Calculations on wurtzite cadmium(II) telluride with r2SCAN meta-GGA yield a cell volume V of 141.1 Å³ and a number of atoms in the cell of 4.
With vdW-DF2, we obtain for Pt8Ru (space group I4/mmm) (remark: doubtful: the cells may be in different spin or electronic states, so their differences needn't come from the stated change) a cell volume V (18 atoms) of 307.5 Å³.